Calculated properties

Calculations on ScRh₂B₂ (I4/mmm) with DFT-r2SCAN yield an energy above the convex hull of 39 meV atom⁻¹, an energy of cohesion of 6.20 eV per atom, a total density of states (TDOS) at EF of 0.36 per eV per atom, a bare electronic specific heat coefficient γ of 4.25 mJ/(mol K²) and a ρ of 7.57 g/cm3.

With DFT-r2SCAN, we obtain for Ba₄Ge₅Si₂ (P2/m) an energy above the convex hull of 92 meV atom⁻¹, an energy of cohesion of 3.86 eV per atom, a total density of states (TDOS) at EF of 0.39 per eV per atom, a bare electronic specific heat coefficient γ of 10.1 mJ/(mol K²) and a ρ of 5.17 g/cm3.

Calculations on Ca₃Pt₄As₄ (Pmmm) with DFT-r2SCAN yield an energy above the convex hull of 52 meV atom⁻¹, an energy of cohesion of 4.67 eV per atom, a total density of states (TDOS) at EF of 0.47 per eV per atom, a bare electronic specific heat coefficient γ of 12.2 mJ/(mol K²), a ρ of 9.04 g/cm3 and a formation energy with SOC of -0.968 eV per atom.

Calculations on Ti₆IrZn (Amm2) with DFT-r2SCAN yield an energy above the convex hull of 52 meV atom⁻¹, an energy of cohesion of 4.91 eV per atom, a total density of states (TDOS) at EF of 0.78 per eV per atom, a bare electronic specific heat coefficient γ of 14.64 mJ/(mol K²), a ρ of 7.02 g/cm3 and a formation energy with SOC of -0.326 eV per atom.

With DFT-r2SCAN, we obtain for TaVMo6 (Cmmm) an energy above the convex hull of 22 meV atom⁻¹, an energy of cohesion of 5.90 eV per atom, a total density of states (TDOS) at EF of 0.44 per eV per atom, a bare electronic specific heat coefficient γ of 8.32 mJ/(mol K²), a ρ of 10.76 g/cm3 and a formation energy with SOC of -0.105 eV per atom.

Calculations on Ba₂Pt₆ZnAs (C2/m) with DFT-r2SCAN yield an energy above the convex hull of 84 meV atom⁻¹, an energy of cohesion of 4.95 eV per atom, a total density of states (TDOS) at EF of 0.36 per eV per atom, a bare electronic specific heat coefficient γ of 8.6 mJ/(mol K²), a ρ of 12.01 g/cm3 and a formation energy with SOC of -0.658 eV per atom.

With DFT-r2SCAN, we obtain for Hf₂SiAs₃ (P4̄m2) an energy above the convex hull of 11 meV atom⁻¹, an energy of cohesion of 5.13 eV per atom, a total density of states (TDOS) at EF of 0.27 per eV per atom, a bare electronic specific heat coefficient γ of 3.78 mJ/(mol K²), a ρ of 9.33 g/cm3 and a formation energy with SOC of -0.797 eV per atom.

Calculations on Sc₂ZrRh₅B₂ (P4/mbm) with DFT-r2SCAN yield an energy above the convex hull of 39 meV atom⁻¹, an energy of cohesion of 6.24 eV per atom, a total density of states (TDOS) at EF of 0.20 per eV per atom, a bare electronic specific heat coefficient γ of 4.7 mJ/(mol K²) and a ρ of 8.48 g/cm3.

With r²SCAN+rVV10, we obtain for La5AuTe4 (I4/m) an energy above the convex hull of 8 meV atom⁻¹, an energy of cohesion of 5.14 eV per atom, a total density of states (TDOS) at EF of 0.41 per eV per atom, a bare electronic specific heat coefficient γ of 9.7 mJ/(mol K²), a ρ of 7.04 g/cm3 and a formation energy with SOC of -1.642 eV per atom.

With DFT-r2SCAN, we obtain for AmMg3P3 (P63/mmc) an energy above the convex hull of 35 meV atom⁻¹, an energy of cohesion of 3.46 eV per atom, a total density of states (TDOS) at EF of 0.43 per eV per atom, a bare electronic specific heat coefficient γ of 7.14 mJ/(mol K²), a ρ of 4.30 g/cm3 and a formation energy with SOC of -0.968 eV per atom.

With DFT-r2SCAN, we obtain for MoPt₉In₂ (P4/mmm) an energy above the convex hull of 0.0 meV atom⁻¹, an energy of cohesion of 5.53 eV per atom, a total density of states (TDOS) at EF of 0.44 per eV per atom, a bare electronic specific heat coefficient γ of 12.5 mJ/(mol K²), a ρ of 18.14 g/cm3 and a formation energy with SOC of -0.373 eV per atom.

Calculations on CaAuGaAl (C2/m) with DFT-r2SCAN yield an energy above the convex hull of 47 meV atom⁻¹, an energy of cohesion of 3.61 eV per atom, a total density of states (TDOS) at EF of 0.27 per eV per atom, a bare electronic specific heat coefficient γ of 2.52 mJ/(mol K²), a ρ of 7.03 g/cm3 and a formation energy with SOC of -0.651 eV per atom.